DFT results

| formula | symmetry | system | functional | remark | result |
|---|---|---|---|---|---|
| La3 Np1 Rb3 Se8 | R-3m | - | r2SCAN+rVV10 | - | effective mass of electrons 5.40 mₑ |
| C14H14IN3 | P-1 | - | r2SCAN+rVV10 | - | mean net atomic charge of C from Bader analysis 0.24 e; mean net atomic charge of H from Bader analysis 0.09 e; mean net atomic charge of N from Bader analysis -1.30 e; mean net atomic charge of I from Bader analysis -0.73 e |
| Mg3 S4 Zn1 | P-43m | nitrogen dopant on a sulfur site (N_S) | r2SCAN with HSE06 band edges | - | (−/0) thermodynamic transition level above the valence band edge 1.14 eV; (−/0) thermodynamic transition level below the conduction band edge 2.96 eV |
| BiMg2AlO6 | R3 | - | DFT-r2SCAN | signs depend on the cell's orientation | piezoelectric strain tensor component d11 0.2 pC/N; piezoelectric strain tensor component d14 -0.2 pC/N; piezoelectric strain tensor component d15 -2.6 pC/N; piezoelectric strain tensor component d22 -0.6 pC/N; piezoelectric strain tensor component d31 0.8 pC/N; piezoelectric strain tensor component d33 -1.1 pC/N |
| SrCuMnTe3 | P21/m | (010) surface, 6.2 Å film | DFT-PBEsol | - | magnetic moment per atom 0.7 μB/atom |
| VCrFeAl | F-43m | - | DFT-r2SCAN | - | real dielectric function ε1(633 nm) 15; Im(ε) at 633 nm 26 |
| C1 Ge5 Si10 | P3m1 | +1% biaxial strain in the (0001) plane | DFT-HSE06 | - | computed bandgap energy 0.0 eV |
| BaZn(CO3)F2 | P63/m | F vacancy | r2SCAN with HSE06 band edges | further charges may be stable | 300 K emission peak width (FWHM) for capture of a VBM hole by the -1 charge state 0.81 eV |